Computed values

Compound & Symmetry & Functional & Result \\
\hline
SrCu2GaF8 & P-1 & DFT (r2SCAN) & elastic stiffness constant C24 -6.9 GPa; elastic stiffness constant C25 -1.0 GPa; elastic stiffness constant C26 -16.3 GPa; elastic stiffness constant C34 5.3 GPa; elastic stiffness constant C35 10.6 GPa; elastic stiffness constant C36 -6.5 GPa \\
C16H12CdN10S2 & P-1 & r2SCAN+rVV10 & elastic stiffness constant C24 -5.5 GPa; elastic stiffness constant C25 1.7 GPa; elastic stiffness constant C26 -2.5 GPa; elastic stiffness constant C34 -9.2 GPa; elastic stiffness constant C35 0.2 GPa; elastic stiffness constant C36 -0.6 GPa \\
BaCaMgP2 & Cmc21 & r2SCAN+rVV10 and r2SCAN & elastic stiffness constant C11 108 GPa; elastic stiffness constant C12 40.3 GPa; elastic stiffness constant C13 25.0 GPa; elastic stiffness constant C22 95.3 GPa; elastic stiffness constant C23 29.8 GPa; elastic stiffness constant C33 65.1 GPa \\
YVSe4 & P-1 & r2SCAN+rVV10 & elastic stiffness constant C11 56.9 GPa; elastic stiffness constant C12 9.9 GPa; elastic stiffness constant C13 13.3 GPa; elastic stiffness constant C22 44.8 GPa; elastic stiffness constant C23 6.8 GPa; elastic stiffness constant C33 28.9 GPa \\